Simulation summary

DFT-PBEsol run on La2Pd4InSi3 (space group P-4m2), Au substituting for Pd (site 3 of 3), 1 in 16 finished: electronic DOS in a window of about ±0.4 eV centered on the Fermi energy = 0.567 states/eV per atom